Computed values

Calculations on Fe6Zn5 in C2/m with r2SCAN yield a magnetic moment per formula unit of 15.20 μB.
With r2SCAN, we obtain for Co2Ni3Pt5 in C2/m (remark: another spin order may be lower) a net moment of 8.92 μB/formula unit.
With HSE06, we obtain for GeLi8O6 in R-3 a net magnetic moment of 0.00 μB/formula unit.
With PBE, we obtain for AlIr3Li2Ta2 in R3m a total magnetization of 0.00 μB per formula unit.
Calculations on PbPrRhTl4 in P4/mmm with r2SCAN+rVV10 (remark: 4f moments left out) yield a magnetic moment of 0.00 μB per formula unit.
Calculations on AsNaPtS2 in P21 with r2SCAN+rVV10 yield a magnetic moment per formula unit of 0.00 μB.
Calculations on BeCl2GeS2 in I41/a with r2SCAN yield a total magnetic moment per formula unit of 0.00 μB.
Calculations on AlGe5MnMo2 in C2 with PBEsol yield a magnetic moment per formula unit of 0.00 μB.
Calculations on BaMn2Nd2O7 in I4/mmm with r2SCAN (remark: 4f moments left out; the magnetic order is undecided) yield a net moment per formula unit of 8.00 μB.
With LDA, we obtain for Au2GaMn in Fm-3m (remark: another spin order may be lower) a magnetic moment per formula unit of 3.76 μB.
Calculations on SnSr3Tl2 in Cmmm with r2SCAN yield a total magnetic moment per formula unit of 0.00 Bohr magnetons.
With r2SCANh, we obtain for Ag2Al2S3Te in C2 a net moment per formula unit of 0.00 μB.